DFT results

formula	symmetry	system	functional	remark	result
A15 Mo₃Os	Pm3̄n	-	PBEsol + SOC	-	temperature coefficient of resistivity at 300 K 0.36 % per K; specific electrical resistance at 77 K 13 μΩ·cm; 8 nm wire resistivity at 300 K along the best of three axes 81 μΩ·cm; current-weighted electron mean free path at 300 K 1.3 nm; Drude relaxation time at 300 K 3.0 fs; κ_el at 300 K from the Wiedemann–Franz relation 9.8 W/(m·K)
Sr2Ag2BiSb	P-6m2	-	r2SCAN+rVV10	-	Re(ε) at 633 nm 24; imaginary part of the dielectric function at 633 nm 8.2
Ca₂(Cl₂)(SO₄)₂	C2/m	-	r²SCAN	-	enthalpy of formation -1.99 eV/atom
SrHfN₂ (strontium hafnium nitride)	P4/nmm	-	r²SCAN	-	G-modulus 47.4 GPa; E 126 GPa; Poisson's ratio 0.33; D_calc 7.33 g cm⁻³; hydrostatic bulk modulus 121 GPa; A^U 2.5
Sr₂AuSn intermetallic	P4/mmm	-	r²SCAN	-	DOS at E_F 0.46 per eV per atom
Ba₄Ag₂Au₅ intermetallic	P2/m	-	r²SCAN	-	bulk resistivity times mean free path along the axis where the product is largest 64.8 ×10⁻¹⁶ Ω m²
Ti₃Mo₂C₂N₃	R3m	pressurized to 16 GPa	r²SCAN	-	volume strain ε_V -4.686 %
SrCaMnRuO₆	P2₁	-	r2SCAN+U	-	m(Mn) 3.21 μB; m(Ru) -1.39 μB
Li8Th3ZrTe12	P2	(011) surface	r²SCAN	perhaps lowered by a distortion	surface formation energy 0.30 J/m²
C10H12Cu2N10O2	P21/c	-	r2SCAN+rVV10	-	enthalpy of formation -0.09 eV/atom
Ca₆Ge₂N	P2₁/c	-	r²SCAN	-	mean atoms-in-molecules (AIM) basin volume for Ca 16.5 Å^3; mean atoms-in-molecules (AIM) basin volume for Ge 52.9 Å^3; mean atoms-in-molecules (AIM) basin volume for N 19.6 Å^3
Ag₃Au₄Al₂ intermetallic	C2/m	-	r²SCAN	-	bulk resistivity times mean free path along the axis where the product is largest 17.5 ×10⁻¹⁶ Ω m²
CuSn₂As₃ (copper tin arsenide)	Cc	-	PET-MAD-S 1.6 (machine-learned potential)	-	enthalpy of formation -0.08 eV/atom
La₂Ni₄InSn₃ intermetallic	P4̄m2	-	r²SCAN	-	plasma energy 4.01 eV; √⟨v_F²⟩ 4.16 ×10⁵ m/s; bulk resistivity × electron mean free path 14.0 ×10⁻¹⁶ Ω m²; ω_p,min 3.18 eV; ω_p,max 4.36 eV; resistivity–mean free path product along the best axis 11.6 ×10⁻¹⁶ Ω m²
K3GeTe3	C2/c	-	r2SCAN+rVV10	-	V_zz at the Ge nucleus -3.29 ×10²¹ V/m²; η_Q(Ge) 0.40; magnitude of the Ge quadrupole coupling constant 15.6 MHz; highest Ge NQR frequency 2.56 MHz
Pt2P	P4/mmm	-	AM05	-	density of states within about 0.4 eV of the Fermi energy 0.386 states/eV per atom
TiMnPtAl intermetallic	F4̄3m	-	r²SCAN	-	specific heat at constant volume at 298 K 0.273 J/(g K)
Ta₅Fe₄Co intermetallic	P4/mmm	-	WC	-	net magnetization 0.51 μB per atom
Rb₄KH₅ (rubidium potassium hydride)	R3̄m	-	PBEsol	-	Voigt–Reuss–Hill shear modulus 9.36 GPa; aggregate Young's modulus Y (VRH) 22.57 GPa; C11 24.54 GPa; C12 6.30 GPa; C13 7.40 GPa
Li₅SbS₄Cl₂	Amm2	-	r²SCAN	-	average net Bader charge per Li atom 0.90 e; average net Bader charge per Sb atom 1.67 e; average net Bader charge per S atom -1.09 e; average net Bader charge per Cl atom -0.92 e
MgHfAuIn intermetallic	P4mm	-	r²SCAN	-	density of states at the Fermi level with spin-orbit coupling 0.47 per eV per atom
Sc₅Bi₄Se (scandium bismuth selenide)	I4/mmm	(110) facet, 11.7 Å thick film	r²SCAN	-	surface formation energy 0.43 J/m²
C₁₂H₂₂IPSi	P2₁	-	r2SCAN+rVV10	-	C–H nearest-neighbor distance 1.08 Å; shortest C–C distance 1.38 Å; C–P nearest-neighbor distance 1.78 Å; Si–C nearest-neighbor distance 1.87 Å; H–I nearest-neighbor distance 2.90 Å
NiZn₆ intermetallic	Cmcm	-	r²SCAN	-	plasma energy 5.80 eV; √⟨v_F²⟩ 8.64 ×10⁵ m/s; bulk resistivity × electron mean free path 13.5 ×10⁻¹⁶ Ω m²; ω_p,min 4.43 eV; ω_p,max 6.61 eV; resistivity–mean free path product along the best axis 10.2 ×10⁻¹⁶ Ω m²
ScI₃ (scandium iodide)	R3̄	V_{I}	r2SCAN+rVV10 with HSE06 band edges	-	emission FWHM at 300 K for hole capture in charge state 0 0.35 eV
film of Pd(111) on KBr(001)	-	-	r2SCAN+rVV10 with HSE06 band edges	-	n-type barrier height 2.43 eV
K₂CuNbSe₄ (potassium copper niobium selenide)	Fddd	electron carriers	HSE06 + SOC	-	Seebeck coefficient α for a doping density of 1e+18/cm³ at 300 K -609 uV/K; Seebeck coefficient α for a doping density of 1e+19/cm³ at 300 K -411 uV/K; Seebeck coefficient α for a doping density of 1e+20/cm³ at 300 K -217 uV/K; Seebeck coefficient α for a doping density of 1e+21/cm³ at 300 K -60 uV/K
MgZr₆Zn intermetallic	Pm3̄	-	r²SCAN	-	plasma energy 3.26 eV; √⟨v_F²⟩ 2.67 ×10⁵ m/s; bulk resistivity × electron mean free path 14.9 ×10⁻¹⁶ Ω m²
KCeInSe₃ (potassium cerium indium selenide)	P2₁/m	-	r2SCAN+rVV10	-	DOS at E_F 0.79 per eV per atom
Na₅GaGe₂ (sodium gallium germanide)	P2₁/m	-	r²SCAN	-	average net Bader charge per Na atom 0.78 e; average net Bader charge per Ga atom -0.55 e; average net Bader charge per Ge atom -1.67 e
ZrAlO glass (atomic ratio Zr:Al:O = 18.2:18.2:63.6)	-	Clᵢ	HSE06	this method failed its lab check; a learned potential made the glass	SD of the (+1/0) level above E_V over sites 0.38 eV; SD of the (0/-1) level above E_V over sites 0.24 eV; SD of the (+1/-1) level above E_V over sites 0.19 eV
Ba₂AlTaO₆ (barium aluminum tantalum oxide)	Fm3̄m	-	HSE06	-	volume 12.6 Å³ per atom